Formula	Symmetry	Case	Functional	Remark	Result
Cu2MoO3	#11	-	r²SCAN	-	formation energy per atom -1.33 eV/atom
CaNiIn4	#51	-	r²SCAN	-	absorption cross section per unit volume of a small sphere in water from 400 to 700 nm 12 μm²/μm³; absorption cross section per unit volume of a small sphere in water from 700 to 1350 nm 2.9 μm²/μm³
RbBa2VF8	P2/m	-	r2SCAN+U	-	local magnetic moment on V 1.54 μB
Cs2ThI2Br4	#12	-	r2SCAN+D4	-	formation energy per atom -2.14 eV/atom
CsRbSe5	#8	-	HSE	-	calculated smallest direct band-gap energy E_g,dir 1.72 eV; calculated band gap with SOC 1.60 eV
YSc2O4	#63	-	r²SCAN	-	Y 4d projected DOS at the Fermi level (states/eV per Y atom) 0.26; Sc 3d projected DOS at the Fermi level (states/eV per Sc atom) 0.32; O 2p projected DOS at the Fermi level (states/eV per O atom) 0.021
Cu4GaGe	#12	neutral v_Ga, 24-atom cell	MS0	-	DOS within ~0.4 eV of E_F 0.283 states/eV per atom
CsVSe2	#2	-	r²SCAN	-	volume per atom 34.7 Å3/atom
Mg2HfRh4Ga	#123	-	r²SCAN	-	principal component of the electric field gradient at the hafnium site 1.10 ×10²¹ V/m²; Hf quadrupolar asymmetry parameter η_Q 0.00; unsigned quadrupole coupling constant (QCC) of Hf 89.9 MHz; Hf NQR frequency ν_NQR (highest line) 19.3 MHz; principal component of the electric field gradient at the rhodium site -3.21 ×10²¹ V/m²; Rh quadrupolar asymmetry parameter η_Q 0.71
NbW3SSe7	P3m1	at 4.5 GPa	HSE12s	-	DOS within ~0.4 eV of E_F 0.181 states/eV per atom
ZrTaNi4	#216	-	WC	-	DOS within ~0.4 eV of E_F 1.183 states/eV per atom
TaSb2	#12	-	r2SCAN with spin–orbit coupling	The undoped crystal's own electrons and holes change the coefficient by 10 μV/K or more up to 10²⁰ per cm³ at 300 K, up to 10²¹ at 600 K and up to 10²¹ at 900 K, and the second set's often at heavier doping and lower temperature too. Those values, of which some even have their sign reversed, hang on the overlap, and on giving electrons and holes the same relaxation time. HSE06 gives these bands no gap	300 K undoped thermopower along the axis of third-highest σ -15 uV/K; 600 K undoped thermopower along the axis of third-highest σ -24 uV/K; 900 K undoped thermopower along the axis of third-highest σ -21 uV/K
Heusler Cu2ZrAl	#225	-	r²SCAN	-	bulk modulus K 141 GPa
MgHf2Pt2	#127	-	r²SCAN	-	Hf 5d orbital occupancy per atom 3.1; band center ε_5d − E_F of occupied Hf states -2.76 eV; Pt 5d orbital occupancy per atom 8.9; band center ε_5d − E_F of occupied Pt states -4.09 eV
Nb4TiMo	P-3m1	-	MACE-MPA-0 (machine-learned potential)	without LO-TO splitting	maximum zone-center phonon frequency (no LO-TO splitting) 227 cm⁻¹
Cs3LaLu2S6	Cm	-	LDA	doubtful	reciprocal of the direction-averaged inverse hole effective mass 0.691 m_0
SmMnSbO	#129	-	r²SCAN	-	Curie-Weiss temperature Θ_CW (4f moments not included) -2380 K
wurtzite MgTe	P63mc	interstitial H, in the growth that favours it most	r2SCAN+rVV10 with HSE06 band edges	-	formation energy at the VBM for charge state +1 0.54 eV; formation energy at the VBM for charge state -1 3.56 eV
FeRh2Se4	#12	at 600 K	r²SCAN	-	median group velocity of heat-carrying phonons along the direction of highest thermal conductivity 1.9 km/s; median lifetime of the phonons responsible for heat conduction along the easiest heat-flow direction 2.1 ps
CoPt12Ga3	#123	-	r²SCAN	-	Ga 4p orbital occupancy per atom 2.1; band center ε_4p − E_F of occupied Ga states -5.02 eV
CoFeO(PO4)	#62	-	r2SCAN+U	-	F_vib(50 K) 83 meV/atom; F_vib(100 K) 82 meV/atom; F_vib(200 K) 75 meV/atom; F_vib(298 K) 61 meV/atom; F_vib(600 K) -15 meV/atom; F_vib(1000 K) -168 meV/atom
In3Ga2P2Sb3	C2	+0.8% biaxial strain in the (010) plane	HISS	-	calculated bandgap energy 1.26 eV
Ce8Gd2O19	#115	-	r²SCAN	-	magnetic moment per atom 0.00 μ_B/atom
SrMg2Zn2In2	#166	-	r²SCAN	-	average Bader charge of Sr 1.38 e; average Bader charge of Mg 1.41 e; average Bader charge of Zn -0.56 e; average Bader charge of In -1.54 e
orthorhombic Bi2Se3	Pnma	-	r2SCAN+rVV10 shifted to the HSE06 gap	-	calculated absorption onset energy minus bandgap 0.10 eV; energy at which direct absorption first reaches 10 per micrometre 1.94 eV; coefficient of direct absorption for 589 nm light 23 per μm; maximum theoretical PV efficiency for a 0.5-micrometer-thick absorber (direct absorption only) 28.2 %
CaNiF4	#15	-	r2SCAN+U	-	Neel temperature 6.8 K; mean-field transition temperature T_MF 9.6 K; Curie–Weiss θ -10 K; magnon bandwidth W 2.5 meV; maximum magnon velocity 1.1 km/s; smallest spin wave velocity 0.75 km/s
BaFeP	#129	-	r2SCAN+rVV10	-	log-log slope of magnetic moment versus volume 0.45; bulk modulus B 30.9 GPa
Mn13Fe3	Amm2	-	r²SCAN	metallic, and in good metals electrons carry most of the heat	ratio of bulk to shear moduli (K/G) 1.50; longitudinal speed of sound 5.01 km/s; shear wave velocity 2.98 km/s; average sound velocity 3.30 km/s; T_D 409 K; glass limit of κ_lat 1.1 W/m·K
Rb2NaGaAs2	Ibam	-	r2SCAN+rVV10	-	electron effective mass m_e* along the c direction 0.15 m_0; electron effective mass along [100] 0.16 m_0; electron effective mass m_e* along the b direction 0.18 m_0
Ba2Lu2O5	#123	at 4 GPa	LDA (VWN)	-	calculated minimum direct band gap 2.035 eV
SrAl	R-3m	(11-20) surface, 4.5 Å film	GGA-PBEsol	-	DOS within ~0.2 eV of E_F 1.071 states/eV per atom
TaMnPt6	#123	-	r²SCAN	-	log-log slope of magnetic moment versus volume 0.19; bulk modulus B 249 GPa